Simulation summary

## Sc3C2 [Fddd]
r²SCAN results
volume of the unit cell (80 atoms): 1274 Å³

## PdRh3 [Pm-3m]
r2SCAN+rVV10 results
unit cell volume: 55.78 Å³
number of formula units Z: 1